Within r²SCAN, SbSi₂Ti₅ [I4/mcm, No. 140] is found to have a ⟨V_Bader⟩(Ti) of 12.2 Å3, a ⟨V_Bader⟩(Si) of 20.8 Å3 and a ⟨V_Bader⟩(Sb) of 29.2 Å3.

Within r²SCAN, YbCdGe [P-62m] is found to have a ⟨V_Bader⟩(Yb) of 17.5 Å3, a ⟨V_Bader⟩(Cd) of 22.2 Å3 and a ⟨V_Bader⟩(Ge) of 27.0 Å3.

K₂MgMo₂O₈·2H₂O [P-1, No. 2] was studied in r²SCAN, where its ⟨V_Bader⟩(K) equals 19.1 Å3, its ⟨V_Bader⟩(Mg) equals 4.8 Å3, its ⟨V_Bader⟩(Mo) equals 11.3 Å3, its ⟨V_Bader⟩(O) equals 17.7 Å3 and its ⟨V_Bader⟩(H) equals 1.7 Å3.

Rb4PbU3S12 [Im-3m] was studied in r2SCAN+rVV10, where its ⟨V_Bader⟩(Rb) equals 28.3 Å3, its ⟨V_Bader⟩(Pb) equals 21.7 Å3, its ⟨V_Bader⟩(U) equals 17.4 Å3 and its ⟨V_Bader⟩(S) equals 31.5 Å3.

Within r²SCAN, NbPt₂RuTa₂ [Pmma, No. 51] is found to have a ⟨V_Bader⟩(Ta) of 13.4 Å3, a ⟨V_Bader⟩(Nb) of 13.5 Å3, a ⟨V_Bader⟩(Ru) of 17.4 Å3 and a ⟨V_Bader⟩(Pt) of 19.6 Å3.

Au₃Cs₄ [I-43d, No. 220] was studied in r²SCAN, where its ⟨V_Bader⟩(Cs) equals 40.9 Å3 and its ⟨V_Bader⟩(Au) equals 50.6 Å3.

CdCl₆LaRb [P-31c, No. 163] was studied in r2SCAN+rVV10, where its ⟨V_Bader⟩(Rb) equals 29.1 Å3, its ⟨V_Bader⟩(La) equals 21.0 Å3, its ⟨V_Bader⟩(Cd) equals 15.9 Å3 and its ⟨V_Bader⟩(Cl) equals 36.2 Å3.

Within r2SCAN+rVV10, BaLaIr [R-3m] is found to have a ⟨V_Bader⟩(Ba) of 42.6 Å3, a ⟨V_Bader⟩(La) of 33.0 Å3 and a ⟨V_Bader⟩(Ir) of 37.5 Å3.

Fe₅Pt [Cmmm, No. 65] was studied in r²SCAN, where its ⟨V_Bader⟩(Fe) equals 11.4 Å3 and its ⟨V_Bader⟩(Pt) equals 18.4 Å3.

Cu₁₇Mg₇O₂₄ [Pmm2, No. 25] was studied in r2SCAN+U, where its ⟨V_Bader⟩(Cu) equals 9.5 Å3, its ⟨V_Bader⟩(Mg) equals 4.6 Å3 and its ⟨V_Bader⟩(O) equals 11.8 Å3.

Within r²SCAN, Cu₂In₂Sn [C2/c, No. 15] is found to have a ⟨V_Bader⟩(Cu) of 15.4 Å3, a ⟨V_Bader⟩(In) of 22.6 Å3 and a ⟨V_Bader⟩(Sn) of 24.9 Å3.

PbRb [I4₁/acd, No. 142] was studied in r²SCAN, where its ⟨V_Bader⟩(Rb) equals 34.7 Å3 and its ⟨V_Bader⟩(Pb) equals 53.6 Å3.